{"compound": "Na2ZrS3", "space_group": "C2/m, #12", "method": "r2SCAN meta-GGA", "total magnetic moment [μB/formula unit]": 0.00}
{"compound": "Ta11VN12", "space_group": "R32, #155", "method": "DFT-LDA", "total magnetic moment [μB/formula unit]": 0.00}
{"compound": "copper(II) metasilicate", "space_group": "Pmma, #51", "method": "DFT-LDA", "remark": "not the ground state", "total magnetic moment [μB/formula unit]": 1.0}
{"compound": "CuNiO2", "space_group": "Cmcm", "method": "r2SCAN meta-GGA", "total magnetic moment [μB/formula unit]": 0.00}
{"compound": "platinum monosilicide", "space_group": "P212121, #19", "method": "r2SCAN meta-GGA", "total magnetic moment [μB/formula unit]": 0.00}
{"compound": "TaV2In", "space_group": "P42/mmc, #131", "method": "r2SCAN meta-GGA", "total magnetic moment [μB/formula unit]": 0.00}
{"compound": "C15 TaCo2", "space_group": "Fd-3m, #227", "method": "r2SCAN+rVV10", "total magnetic moment [μB/formula unit]": 3.10}
{"compound": "Lu3Co8Zn", "space_group": "R-3m, #166", "method": "r2SCAN meta-GGA", "remark": "the magnetic order is undecided", "total magnetic moment [μB/formula unit]": 0.00}
{"compound": "Ti3Mn2In", "space_group": "P4/mmm, #123", "method": "r2SCAN meta-GGA", "total magnetic moment [μB/formula unit]": 0.00}
{"compound": "Ca2AgGa", "space_group": "Fm-3m, #225", "method": "r2SCAN meta-GGA", "total magnetic moment [μB/formula unit]": 0.00}
{"compound": "HfVO4", "space_group": "P-421m, #113", "method": "r2SCAN meta-GGA", "remark": "another spin order may be lower", "total magnetic moment [μB/formula unit]": 1.00}
{"compound": "manganese metagermanate", "space_group": "R32, #155", "method": "DFT (PBEsol)", "remark": "not the ground state", "total magnetic moment [μB/formula unit]": 4.97}
{"compound": "RbCo2F7", "space_group": "Amm2, #38", "method": "r2SCAN+U", "total magnetic moment [μB/formula unit]": 0.00}
{"compound": "La5InGa2", "space_group": "I4/mcm", "method": "r2SCAN meta-GGA", "total magnetic moment [μB/formula unit]": 1.11}
{"compound": "ferrous dititanate", "space_group": "P1, #1", "method": "r2SCAN+U", "total magnetic moment [μB/formula unit]": 0.00}
{"compound": "Li4AlRhO6", "space_group": "C2, #5", "method": "r2SCAN meta-GGA", "total magnetic moment [μB/formula unit]": 2.00}